Calculated properties

Na₃PoF [Pm3̄m, No. 221]
functional: r2SCAN shifted to the HSE06 gap+SOC
589 nm absorption coefficient due to k-conserving transitions: 2.5 per μm
ideal solar conversion efficiency of a 0.5 micron thick PV cell without phonon-assisted absorption: 20.5 %

NaHg2UCl6 [Fm-3m]
functional: r2SCAN+U shifted to the HSE06 gap
589 nm absorption coefficient due to k-conserving transitions: 0.61 per μm
ideal solar conversion efficiency of a 0.5 micron thick PV cell without phonon-assisted absorption: 23.5 %

Cs₂Po [Fm3̄m, No. 225]
functional: r2SCAN shifted to the HSE06 gap+SOC
589 nm absorption coefficient due to k-conserving transitions: 0.00 per μm
ideal solar conversion efficiency of a 0.5 micron thick PV cell without phonon-assisted absorption: 14.5 %

CsPoF₆ [R3̄m, No. 166]
functional: r2SCAN shifted to the HSE06 gap
589 nm absorption coefficient due to k-conserving transitions: 0.00 per μm

Mn₂P₅O₁₆ [P2/c, No. 13]
functional: r2SCAN+U shifted to the HSE06 gap
589 nm absorption coefficient due to k-conserving transitions: 2.4 per μm
ideal solar conversion efficiency of a 0.5 micron thick PV cell without phonon-assisted absorption: 2.4 %

TaAu₃Po₄ [P4̄3m, No. 215]
functional: r2SCAN+rVV10 shifted to the HSE06 gap
589 nm absorption coefficient due to k-conserving transitions: 18 per μm
ideal solar conversion efficiency of a 0.5 micron thick PV cell without phonon-assisted absorption: 25.0 %

Sr3PBr3 [I4132]
functional: r2SCAN+rVV10 shifted to the HSE06 gap
589 nm absorption coefficient due to k-conserving transitions: 0.00 per μm
ideal solar conversion efficiency of a 0.5 micron thick PV cell without phonon-assisted absorption: 6.7 %

FeI₂ [C2/m, No. 12]
functional: r2SCAN+U+rVV10 shifted to the HSE06 gap
589 nm absorption coefficient due to k-conserving transitions: 0.00 per μm

RbBaHgBi [F-43m]
functional: r2SCAN shifted to the HSE06 gap+SOC
589 nm absorption coefficient due to k-conserving transitions: 68 per μm
ideal solar conversion efficiency of a 0.5 micron thick PV cell without phonon-assisted absorption: 22.1 %

TlHg₂PaCl₆ [Fm3̄m, No. 225]
functional: r2SCAN+rVV10 shifted to the HSE06 gap
589 nm absorption coefficient due to k-conserving transitions: 0.00 per μm
ideal solar conversion efficiency of a 0.5 micron thick PV cell without phonon-assisted absorption: 9.4 %

BaSrAgBi [F4̄3m, No. 216]
functional: r2SCAN shifted to the HSE06 gap+SOC
589 nm absorption coefficient due to k-conserving transitions: 46 per μm
ideal solar conversion efficiency of a 0.5 micron thick PV cell without phonon-assisted absorption: 0.7 %